DFT results

monoclinic UCr$_{2}$Li$_{3}$Te$_{6}$ (C2/m, No. 12) was studied in r2SCAN+rVV10, where its total spin moment equals 9.0 μB per formula unit.
trigonal In$_{2}$Pd$_{3}$Tm (P$\bar{3}$m1, No. 164) was studied in PBE (remark: 4f moments left out), where its net magnetic moment equals 0.00 μB/formula unit.
Within r2SCAN, trigonal ScBrO$_{7}$Se (P3, No. 143) is found to have a net moment of 0.00 μB/formula unit.
Within r2SCAN+rVV10, Mg2WSe4 (P3m1) is found to have a net magnetic moment of 0.00 μB per formula unit.
orthorhombic AuCu$_{4}$Co$_{3}$Ru (Imm2, No. 44) was studied in r2SCAN (remark: another spin order may be lower), where its net magnetic moment equals 7.46 μB/formula unit.
Within r2SCAN+rVV10, trigonal Mg$_{4}$O$_{5}$H$_{2}$ (P$\bar{3}$m1, No. 164) is found to have a magnetic moment per formula unit of 0.00 μB.
cubic Zn$_{3}$CdO$_{4}$ (P$\bar{4}$3m, No. 215) was studied in r2SCAN, where its total magnetic moment equals 0.00 μB/formula unit.
rhombohedral Ni$_{3}$MnCs$_{4}$F$_{12}$ (R$\bar{3}$m, No. 166) was studied in r2SCAN (remark: another spin order may be lower), where its total magnetic moment equals 1.0 μB per formula unit.
Within r2SCAN, tetragonal InBe$_{2}$CuTe$_{4}$ (I$\bar{4}$2m, No. 121) is found to have a net moment per formula unit of 0.00 μB.
Within optB86b-vdW, ThNCl (R-3m) is found to have a magnetic moment of 0.00 μB per formula unit.
Within LDA, TiCoGe (P-62m) is found to have a net magnetic moment of 0.00 μB per formula unit.
orthorhombic ZrScLiO$_{4}$ (Pca2$_{1}$, No. 29) was studied in r2SCAN, where its total spin moment equals 0.00 μB/formula unit.
Within r2SCAN, monoclinic Ti$_{2}$CoS$_{4}$ (C2/m, No. 12) is found to have a magnetic moment of 0.00 μB per formula unit.
Within WC, rhombohedral Co$_{3}$Pd (R$\bar{3}$m, No. 166) is found to have a magnetic moment of 5.45 μB/formula unit.
Within PBE, cubic CoFe$_{7}$ (Im$\bar{3}$m, No. 229) is found to have a magnetic moment per formula unit of 18.41 μB.
rhombohedral PtFeSr$_{2}$O$_{6}$ (R$\bar{3}$, No. 148) was studied in r2SCAN (remark: other calculations of this phase find no net moment), where its total magnetic moment equals 5.99 μB/formula unit.